First-principles data

optB86b-vdW gives Ge2N2O in Cmc21 a volume of the conventional unit cell of 276.3 Å³, a number of formula units Z of 4 and a volume per atom of 13.82 Å³.
r2SCAN+rVV10 predicts that AlAsO3 in Pnma has a volume of the unit cell (Z = 4) of 195.2 Å³.
DFT-PBE gives Hf6AlSiC4 in P-6m2 a conventional cell volume (Z = 1) of 180.4 Å³.
DFT-PBE predicts that kotulskite (PdTe) in P63/mmc has a volume of the conventional unit cell of 90.52 Å³ and a number of formula units Z of 2.
DFT (r2SCAN) predicts that Mo3As2P in R32 has a cell volume V (hexagonal axes, Z = 3) of 280.6 Å³.
DFT (r2SCAN) gives LuNbO3 in Pbcm a conventional cell volume (Z = 8) of 487.6 Å³.
HISS gives CsScS2 in R3m a unit-cell volume (hexagonal axes, Z = 3) of 308.3 Å³.
MACE-MPA-0 (machine-learned potential) predicts that Mo6CoNiB6 in C2/m has a volume of the unit cell (28 atoms) of 287.8 Å³.
DFT-PBE gives MgHg3S2Se2 in P3m1 a volume of the unit cell (8 atoms) of 223.4 Å³.
DFT (r2SCAN) gives Zr4C3Sb in P63/mmc a cell volume (Z = 2) of 247.7 Å³.
EAM (force field) predicts that Pd4Ag2Au in C2 has a conventional cell volume of 435.7 Å³ and a number of formula units Z of 4.
r2SCAN+rVV10 gives Rb4NaVWO4F8 in Cm a conventional cell volume of 583.3 Å³, a number of formula units Z of 2 and a volume per atom of 15.35 Å³.
vdW-DF3-opt2 gives Zr4ONCl4 in P-3m1 a volume of the conventional unit cell (10 atoms) of 178.1 Å³.
r2SCAN+rVV10 predicts that RbKUS4 in Cmcm has a unit cell volume of 849.5 Å³ and a number of formula units Z of 4.
TM gives EuZn2GaSi in I4mm a cell volume V of 177.7 Å³ and a number of atoms in the cell of 10.
GFN1-xTB (tight binding) predicts that In2GaN3 in Cm has a cell volume V (Z = 4) of 376.3 Å³.
DFT-PBEsol predicts that CuInAl in F-43m has a volume of the conventional unit cell (Z = 4) of 215.9 Å³ and a volume per atom of 17.99 Å³.
DFT (LDA) gives CaZn3O4 in Amm2 a unit cell volume (16 atoms) of 207.4 Å³.
DFT (r2SCAN) gives BaSn3O4 in P-62c a cell volume V of 312.1 Å³ and a number of formula units Z of 2.
HISS predicts that Rb3K2CuAsP in R3m has a unit-cell volume (hexagonal axes) of 768.3 Å³ and a number of atoms in the cell of 24.
r2SCAN+rVV10 predicts that Sn2Te2Se in C2/m has a unit cell volume of 609.6 Å³ and a number of atoms in the cell of 20.
DFT-PBE gives SrAu2ZrSe4 in Imm2 a unit cell volume of 448.9 Å³ and a number of formula units Z of 2.
DFT (r2SCAN) predicts that Ca3In2O6 in I4/mmm has a volume of the unit cell (Z = 2) of 320.7 Å³.
MACE-MPA-0+D3(BJ) (machine-learned potential) gives CdZnSSe in P3m1 a unit cell volume of 96.32 Å³ and a number of formula units Z of 1.